DFT results

With DFT-PBEsol, we obtain for Al2In5As4P3 in R3m a volume of the conventional unit cell (hexagonal axes, Z = 3) of 1067 Å³.
With r²SCAN+U, we obtain for V2MnTeO7 in P-1 a volume of the conventional unit cell of 288.9 Å³ and a number of formula units Z of 2.
Calculations on Au3CuSn4 in P-3m1 with DFT-PBE yield a cell volume of 181.0 Å³ and a number of formula units Z of 1.
Calculations on BaSe3 in C2/m with DFT-r2SCAN yield a cell volume (Z = 2) of 236.4 Å³.